First-principles data

ThMgSi2 in #141 | r2SCAN | ΔEf -0.53 eV/atom
ordered W0.5Mo0.5Co3 in #187 | r2SCAN | ΔEf 0.10 eV/atom